According to r2SCAN + spin-orbit coupling, C11H11ClNO5Re (space group #7) has a valence spin splitting of 4 meV and a conduction spin splitting of 0.00 meV. At the r2SCAN + spin-orbit coupling level, Cs2ScBr5 (space group #107) shows a valence spin splitting of 0.00 meV, a valence spin splitting coefficient α of 0.07 eV Å and a conduction spin splitting of 0.00 meV.